Calculated properties

Crystal	Space group	Method	Result
AuNiPdSn	P3m1, trigonal	SevenNet-l3i5 (machine-learned potential)	unit cell volume (Z = 1) 75.62 Å³
NiMnTi2O6	R3, rhombohedral	r2SCAN+U	unit cell volume (hexagonal axes, Z = 3) 314.4 Å³; volume per atom 10.48 Å³